{"formula": "Cs₃LuV₂O₈", "sg": "P2₁/m", "xc": "r²SCAN", "Bader partial charge averaged over Cs sites [e]": 0.87, "Bader partial charge averaged over Lu sites [e]": 2.27, "Bader partial charge averaged over V sites [e]": 2.23, "Bader partial charge averaged over O sites [e]": -1.17}